DFT results

| Compound | Symmetry | Method | Cell volume [Å³] | Number of formula units Z | Volume per atom [Å³] |
|---|---|---|---|---|---|
| CNTi2 | No. 36 | PBEsol | 160.0 | 4 | 10.00 |